Calculated properties

Sc5Mg2Cu2In (P4/mbm); r2SCAN; interband ε2 (3 eV): 8.6; interband ε2 (5 eV): 9.3
BiPd6Y12 (Im-3); r2SCAN; interband ε2 (0.5 eV): 40; interband ε2 (0.75 eV): 41; interband ε2 (1 eV): 37; interband ε2 (1.25 eV): 30; interband ε2 (1.5 eV): 27; interband ε2 (2 eV): 16
AuIrSc2 (P4/mmm); r2SCAN; interband ε2 (3 eV): 7.1; interband ε2 (5 eV): 13
Ni4NbMg (F-43m); r2SCAN; interband ε2 (3 eV): 18; interband ε2 (5 eV): 7.4
La5CS4 (I4/m); r2SCAN; interband ε2 (3 eV): 2.8; interband ε2 (5 eV): 4.6
Pt3BaGeSb (Cmcm); r2SCAN; interband ε2 (3 eV): 12; interband ε2 (5 eV): 6.4
Ba2Mg4Ge3Bi (P-4m2); r2SCAN; interband ε2 (3 eV): 19; interband ε2 (5 eV): 5.7
τ7-Al3Fe2Si3; r2SCAN; interband ε2 (3 eV): 20; interband ε2 (5 eV): 21
BiHf (P213); r2SCAN; interband ε2 (3 eV): 19; interband ε2 (5 eV): 12
PdFrTe (C2/m); r²SCAN+rVV10; interband ε2 (0.5 eV): 0.50; interband ε2 (0.75 eV): 2.5; interband ε2 (1 eV): 2.8; interband ε2 (1.25 eV): 1.6; interband ε2 (1.5 eV): 1.0; interband ε2 (2 eV): 2.1
NiLa2Ge2 (C2/m); r2SCAN; interband ε2 (0.5 eV): 47; interband ε2 (0.75 eV): 28; interband ε2 (1 eV): 23; interband ε2 (1.25 eV): 21; interband ε2 (1.5 eV): 19; interband ε2 (2 eV): 15
IrSrB (Cmce); r2SCAN; interband ε2 (3 eV): 8.1; interband ε2 (5 eV): 4.6
GaPd6Sc (Cmmm); r2SCAN; interband ε2 (0.5 eV): 49; interband ε2 (0.75 eV): 38; interband ε2 (1 eV): 32; interband ε2 (1.25 eV): 34; interband ε2 (1.5 eV): 29; interband ε2 (2 eV): 25
SnRhRu2Sc4 (R-3m); r2SCAN; interband ε2 (3 eV): 12; interband ε2 (5 eV): 12
Cu2CaSi (R3m); r2SCAN; interband ε2 (3 eV): 6.7; interband ε2 (5 eV): 6.5
Cu6Zn2Sn (C2/m); r2SCAN; interband ε2 (0.5 eV): 61; interband ε2 (0.75 eV): 26; interband ε2 (1 eV): 29; interband ε2 (1.25 eV): 23; interband ε2 (1.5 eV): 18; interband ε2 (2 eV): 14
Ti2Zn (Cmcm); r2SCAN; interband ε2 (0.5 eV): 34; interband ε2 (0.75 eV): 38; interband ε2 (1 eV): 39; interband ε2 (1.25 eV): 31; interband ε2 (1.5 eV): 29; interband ε2 (2 eV): 24
AgZr2Y (P4mm); r2SCAN; interband ε2 (3 eV): 12; interband ε2 (5 eV): 5.6
NiHfP (P63/mmc); r2SCAN; interband ε2 (3 eV): 13; interband ε2 (5 eV): 12
Rh2CaB2N (I4/mmm); r2SCAN; interband ε2 (3 eV): 11; interband ε2 (5 eV): 5.7
SnAuCa2 (P4/mmm); r2SCAN; interband ε2 (3 eV): 7.0; interband ε2 (5 eV): 4.4
VUC2 (Pnma); r2SCAN; interband ε2 (0.5 eV): 62; interband ε2 (0.75 eV): 45; interband ε2 (1 eV): 37; interband ε2 (1.25 eV): 26; interband ε2 (1.5 eV): 22; interband ε2 (2 eV): 18
Sn6Ir4Mg (I-42m); r2SCAN; interband ε2 (3 eV): 19; interband ε2 (5 eV): 12
IrO2 (P42/mnm); r2SCAN; interband ε2 (0.5 eV): 21; interband ε2 (0.75 eV): 14; interband ε2 (1 eV): 6.9; interband ε2 (1.25 eV): 6.7; interband ε2 (1.5 eV): 5.3; interband ε2 (2 eV): 2.9